DFT results

BAl$_3$P$_3$Sb in No. 38 / DFT-PBEsol / unit cell volume: 318.1 Å³ / number of formula units Z: 2 / volume per atom: 19.88 Å³
MgScGe$_2$ in No. 123 / r²SCAN+D3(BJ)-ATM / unit cell volume: 72.54 Å³ / number of formula units Z: 1 / volume per atom: 18.13 Å³
MgZn$_3$Hg$_2$Te$_6$ in No. 5 / hybrid DFT (HSE06) / unit cell volume: 761.6 Å³ / number of atoms in the cell: 24
Cs$_2$AgVS$_4$ in No. 70 / revPBE+D3 / unit cell volume (64 atoms): 1958 Å³